First-principles data

Crystal; Symmetry; Functional; Result
KSbO3-type La₃Ir₃O₁₁; -; r2SCAN; mean local plus induced spin moment per Ir atom 0.78 μB
trigonal WMo₂; P3̄m1, trigonal; r2SCAN; bulk modulus 289 GPa